DFT results

Crystal; Space group; Case; Functional; Remark; Result
monoclinic CaFeOTe; P2_1/m; -; PBEsol+DMFT; -; "largest lasting magnetic moment of any d shell in the paramagnetic regime 3.766 μB; largest instantaneous d-shell moment m_inst 3.801 μB"
SrRh2S6; P-31m; -; PBEsol+DMFT; -; "largest lasting magnetic moment of any d shell in the paramagnetic regime 0.118 μB; largest instantaneous d-shell moment m_inst 1.228 μB; quasiparticle mass renormalization 1.100"
CaVF5; Immm; -; PBEsol+DMFT; not the ground state; "largest lasting magnetic moment of any d shell in the paramagnetic regime 1.960 μB; largest instantaneous d-shell moment m_inst 2.079 μB"
tetragonal BaMnGe; P4/nmm; external pressure of 4 GPa; PBEsol+DMFT; -; "largest lasting magnetic moment of any d shell in the paramagnetic regime 2.667 μB; largest instantaneous d-shell moment m_inst 3.060 μB"